Calculated properties

## CoNiPd2 in P2/m
DFT-PBEsol results
unit-cell volume (4 atoms): 50.93 Å³
volume per atom: 12.73 Å³

## L21 ZrPd2Sn
DFT-PBEsol results
volume of the conventional unit cell: 280.6 Å³
number of atoms in the cell: 16

## Ac3NS3 in C2/m
DFT-r2SCAN results
unit cell volume (28 atoms): 789.6 Å³
volume per atom: 28.20 Å³

## leucophanite (NaCaBeSi2O6F)
DFT-r2SCAN results
volume of the conventional unit cell: 542.9 Å³
number of atoms in the cell: 48